Simulation summary

Crystal & Space group & Method & Result \\
\hline
Sn$_{4}$NbTa & I4/mcm & r²SCAN & convex hull distance ΔE$_{hull}$ 98 meV atom⁻¹; energy of cohesion 4.55 eV/atom; density of states at the Fermi energy 0.43 per eV per atom; γ$_{band}$ 6.00 mJ/(mol K²); density 9.15 g cm⁻³; ΔE$_{f}$ with SOC 0.020 eV/atom \\
PtNi$_{2}$Co & I4/mmm & r²SCAN & convex hull distance ΔE$_{hull}$ 34 meV atom⁻¹; energy of cohesion 5.00 eV/atom; density of states at the Fermi energy 1.05 per eV per atom; γ$_{band}$ 9.88 mJ/(mol K²); density 12.91 g cm⁻³; ΔE$_{f}$ with SOC -0.068 eV/atom \\
Ga$_{3}$AuNb$_{12}$ & Pmmm & r²SCAN & convex hull distance ΔE$_{hull}$ 37 meV atom⁻¹; energy of cohesion 5.78 eV/atom; density of states at the Fermi energy 1.39 per eV per atom; γ$_{band}$ 52.5 mJ/(mol K²); density 9.10 g cm⁻³; ΔE$_{f}$ with SOC -0.223 eV/atom \\
Cs2AmNb2O7 & Cmcm & r²SCAN & convex hull distance ΔE$_{hull}$ 0.0 meV atom⁻¹; energy of cohesion 5.83 eV/atom; density of states at the Fermi energy 0.25 per eV per atom; γ$_{band}$ 7.2 mJ/(mol K²); density 6.89 g cm⁻³; ΔE$_{f}$ with SOC -2.790 eV/atom \\
In$_{2}$GeTe & I$\bar{4}$2d & r2SCAN+rVV10, harmonic, at constant volume & r2SCAN harmonic phonon heat capacity at 298 K 96.0 J/(mol K) \\
Ni$_{3}$PtCo$_{4}$ & C2/m & PBEsol+DMFT & electronic specific-heat coefficient γ 126.88 mJ/(mol K²) \\
WV$_{8}$Hf$_{3}$ & P3m1 & r²SCAN & convex hull distance ΔE$_{hull}$ 33 meV atom⁻¹; energy of cohesion 5.36 eV/atom; density of states at the Fermi energy 1.53 per eV per atom; γ$_{band}$ 43.3 mJ/(mol K²); density 10.04 g cm⁻³; ΔE$_{f}$ with SOC 0.003 eV/atom \\
YYb$_{3}$S$_{6}$ & P2$_{1}$/m & r²SCAN & convex hull distance ΔE$_{hull}$ 57 meV atom⁻¹; energy of cohesion 4.90 eV/atom; density of states at the Fermi energy 0.54 per eV per atom; γ$_{band}$ 12.8 mJ/(mol K²); density 5.90 g cm⁻³; ΔE$_{f}$ with SOC -2.140 eV/atom \\
MoTiN$_{2}$ & P4/mmm & PBEsol+DMFT & electronic specific-heat coefficient γ 6.792 mJ/(mol K²) \\
WMoBa$_{2}$O$_{6}$ & Fm$\bar{3}$m & PBEsol+DMFT & electronic specific-heat coefficient γ 43.82 mJ/(mol K²) \\
Cu$_{6}$Pd$_{12}$Fe & R$\bar{3}$ & r²SCAN & convex hull distance ΔE$_{hull}$ 31 meV atom⁻¹; energy of cohesion 4.16 eV/atom; density of states at the Fermi energy 0.59 per eV per atom; γ$_{band}$ 26.2 mJ/(mol K²); density 10.83 g cm⁻³ \\
IrNi$_{2}$Sr & R$\bar{3}$m & r²SCAN & convex hull distance ΔE$_{hull}$ 23 meV atom⁻¹; energy of cohesion 4.71 eV/atom; density of states at the Fermi energy 1.25 per eV per atom; γ$_{band}$ 11.84 mJ/(mol K²); density 8.51 g cm⁻³; ΔE$_{f}$ with SOC -0.160 eV/atom \\
AlFeNb & Imma & r²SCAN & convex hull distance ΔE$_{hull}$ 0.0 meV atom⁻¹; energy of cohesion 5.21 eV/atom; density of states at the Fermi energy 0.61 per eV per atom; γ$_{band}$ 4.32 mJ/(mol K²); density 6.69 g cm⁻³ \\
MgIr4Sn6 & I-42m & r²SCAN & convex hull distance ΔE$_{hull}$ 23 meV atom⁻¹; energy of cohesion 4.83 eV/atom; density of states at the Fermi energy 0.18 per eV per atom; γ$_{band}$ 4.5 mJ/(mol K²); density 10.76 g cm⁻³; ΔE$_{f}$ with SOC -0.288 eV/atom \\
Pd15AgBi4 & P4/mmm & r²SCAN & convex hull distance ΔE$_{hull}$ 6 meV atom⁻¹; energy of cohesion 3.88 eV/atom; density of states at the Fermi energy 0.31 per eV per atom; γ$_{band}$ 14.4 mJ/(mol K²); density 12.49 g cm⁻³; ΔE$_{f}$ with SOC -0.159 eV/atom \\
Mg2Si2AsP3 & C2 & r²SCAN & directionally averaged linear coefficient of thermal expansion (CTE) at room temperature 3.461 ppm/K; mode-averaged Grüneisen parameter at room temperature 0.480; C$_{p}$ at room temperature 168.64 J/(mol K); standard entropy at 298.15 K 186.64 J/(mol K) \\